TaB [Cmcm], at 600 K by r²SCAN (remark: metallic, and in good metals electrons carry most of the heat; by r2SCAN, their part is 81 W/(m K) at 300 K; the lattice part leaves out scattering by electrons, so may be too high) => lattice thermal conductivity κL in the a direction 52 W m⁻¹ K⁻¹, LTC along the b-axis 41 W m⁻¹ K⁻¹, lattice thermal conductivity κl in the c direction 64 W m⁻¹ K⁻¹
C₆H₆BFO₂ [P2₁/c], ε_biax = +1% in the (010) plane by rVV10 (remark: doubtful) => conduction-band effective mass 2.79 m₀
AuSiP [R3m], at T = 300 K by r²SCAN => 50% quantile of the κL-weighted phonon frequency distribution for a 100 nm grain size 142 cm⁻¹, 90% quantile of the κL-weighted phonon frequency distribution for a 100 nm grain size 228 cm⁻¹
Si, platinum–antimony complex (Pt(Si)–Sb(Si)) by HSE => binding energy of the complex for p-type limit, EF = Ev (isolated defects minus complex) -0.23 eV, binding energy of the complex for EF = Ev + Eg/2 (isolated defects minus complex) 0.25 eV, binding energy of the complex for n-type limit, EF = Ec (isolated defects minus complex) 0.71 eV, binding energy of the complex for neutral defects (isolated defects minus complex) 0.82 eV
β-Sn₃N₄ [P6₃/m] by DFT-LDA => cell volume per atom 15.9 Å³ per atom
AgNa₂Sb [Cmcm] by r2SCAN+rVV10 => magnetization M 0.00 μB/atom
wurtzite-stannite MgCu₂SiS₄, (110) surface, top layer MgS, then CuS, from the bulk band edges by HSE => surface ionization potential 5.75 eV
GaLaSe₂ [Cm] by r2SCAN+rVV10 => shear modulus G 39.1 GPa, Young's modulus 97.1 GPa, lateral contraction ratio ν 0.24, ρ 6.16 g/cm³, bulk modulus of elasticity 62.0 GPa, elastic anisotropy (universal index) 0.24
LaSb3Te6 [P21/m], Te on Sb's site, site 2e at 0.95 0.25 0.69 by r2SCAN+rVV10 with HSE06 band edges => (+1/0) donor level above the valence band 0.46 eV, donor ionization energy (+1/0) 0.37 eV, acceptor ionization energy (0/-1) 0.48 eV, (0/-1) acceptor level below the conduction band 0.36 eV
Rb2PbNiCl6 [Fm-3m] by r2SCAN+U+rVV10 => convex hull distance ΔE_hull 51 meV atom⁻¹, ρ 3.85 g/cm³, heat of formation with spin-orbit effects included -1.577 eV per atom
4H-ZnS [P6₃mc], vacancy on the zinc sublattice, 2b site at fractional coordinates 1/3, 2/3, 0.25, optimal growth conditions for forming this defect by r2SCAN with HSE06 band edges (remark: further charges may be stable) => defect formation energy with EF halfway between the VBM and CBM 1.10 eV
NbAsO₃ [P1̄] by r2SCAN+rVV10 => ρ 5.03 g/cm³, energy relative to competing phases 40 meV atom⁻¹, density of states at the Fermi level 0.00 per eV per atom